First-principles data

At the DFT (r2SCAN) level, ordered In0.5Al0.5N (space group #33) shows a Frohlich coupling (hole) of 1.4 and a Frohlich coupling (electron) of 0.51.

According to DFT (r2SCAN), ordered MgTe0.5S0.5 (space group #122) has a Frohlich coupling (hole) of 2.5 and a Frohlich coupling (electron) of 0.67.

At the DFT (r2SCAN) level, ordered W0.25Mo0.75Se2 (space group #187) shows a Frohlich coupling (hole) of 0.035 and a Frohlich coupling (electron) of 0.024.

At the DFT (r2SCAN) level, HfS3 (space group #11) shows a Frohlich coupling (hole) of 0.74 and a Frohlich coupling (electron) of 0.75.

According to DFT (r2SCAN), CuCd2GaSe4 (space group #121) has a Frohlich coupling (hole) of 0.84 and a Frohlich coupling (electron) of 0.22.